Calculated properties

Compound; Symmetry; Method; Unit-cell volume (hexagonal axes, 21 atoms) [Å³]
Fe3Ni4; R3, rhombohedral; PBEsol; 226.2